Calculated properties

Task: estimate the r²SCANh result for tetragonal TiBe8Sn7As16 (I-4).
Answer: magnetic moment per formula unit 0.00 μB

Task: estimate the r²SCAN result for Sr2AuN (Cmcm).
Answer: M_tot 0.00 μB per formula unit

Task: estimate the r²SCAN result for monoclinic Ni2AlZr2N5 (Cm).
Answer: total magnetic moment 0.00 μB/formula unit

Task: estimate the r²SCAN result for Li2Si2O5 (C2221).
Answer: magnetic moment 0.00 μB per formula unit

Q: What does r²SCAN give for Ni3InGaGe (P-6m2)?
A: The total spin moment is 0.00 μB/formula unit.

Task: estimate the GGA-PBEsol result for monoclinic MnAg4Au4Cu2 (Cm) (remark: another spin order may be lower).
Answer: magnetic moment 4.13 μB per formula unit

Q: What does PBEsol+SOC give for tetragonal RhNi4 (I4/mmm)?
A: The total spin moment is 3.26 μB/formula unit.

Task: estimate the LAK result for rhombohedral CrAl2Mo2C5 (R3m) (remark: another spin order may be lower).
Answer: magnetic moment 1.21 μB/formula unit

Task: estimate the r²SCAN result for orthorhombic GdMgRuB6 (Pbam) (remark: the magnetic order is undecided).
Answer: net magnetic moment per f.u. 7.00 μB

Q: What does r²SCAN give for hexagonal LaNiBi (P63/mmc)?
A: The net moment is 0.00 μB/formula unit.

Task: estimate the GGA-PBE result for FeRuSb (F-43m).
Answer: net magnetic moment 3.0 μB per formula unit

Task: estimate the HSE result for orthorhombic Ba2MnN4 (Fmmm) (remark: doubtful; another spin order may be lower).
Answer: magnetic moment 1.56 μB/formula unit

Task: estimate the r²SCAN result for monoclinic Ra2AcPaO6 (C2/m).
Answer: net magnetic moment per f.u. 0.00 μB

Q: What does GGA-PBEsol give for cubic ReNiGe (F-43m) (remark: another spin order may be lower)?
A: The magnetic moment is 0.97 μB per formula unit.

Q: What does r²SCAN+U give for DyNiO3 (P21/c) (remark: 4f moments left out)?
A: The total spin moment is 1.0 μB/formula unit.

Task: estimate the r²SCAN+rVV10 result for cubic BiPtS (P213).
Answer: magnetic moment 0.00 μB per formula unit